Simulation summary

| Crystal | Space group | Method | Remark | Result |
|---|---|---|---|---|
| PrYbS3 | Cmcm | hybrid DFT (HSE06) | 4f moments left out | largest magnitude of the magnetisation integrated over one Yb-centred atomic sphere 0.97 Bohr magnetons |
| NiAsO4·H2O | C2/c | hybrid DFT (HSE06) | - | largest magnitude of the magnetisation integrated over one Ni-centred atomic sphere 0.94 Bohr magnetons |
| Cs2NaWCl6 | Fm-3m | hybrid DFT (HSE06) | - | largest magnitude of the magnetisation integrated over one W-centred atomic sphere 1.86 Bohr magnetons |
| La6CoCl10 | P-1 | hybrid DFT (HSE06) | - | largest magnitude of the magnetisation integrated over one Co-centred atomic sphere 1.39 Bohr magnetons; largest magnitude of the magnetisation integrated over one La-centred atomic sphere 0.12 Bohr magnetons |
| NaBiCo2F8 | Cmmm | hybrid DFT (HSE06) | - | largest magnitude of the magnetisation integrated over one Co-centred atomic sphere 2.65 Bohr magnetons |
| Cu3Mn3O8 | P4332 | hybrid DFT (HSE06) | - | largest magnitude of the magnetisation integrated over one Mn-centred atomic sphere 2.87 Bohr magnetons; largest magnitude of the magnetisation integrated over one Cu-centred atomic sphere 0.72 Bohr magnetons; largest magnitude of the magnetisation integrated over one O-centred atomic sphere 0.13 Bohr magnetons |
| Sr3Ce2ThBi6 | C2/m | hybrid DFT (HSE06) | - | largest magnitude of the magnetisation integrated over one Ce-centred atomic sphere 0.98 Bohr magnetons |
| cobalt(II) carbonate | Cmcm | hybrid DFT (HSE06) | - | largest magnitude of the magnetisation integrated over one Co-centred atomic sphere 2.65 Bohr magnetons |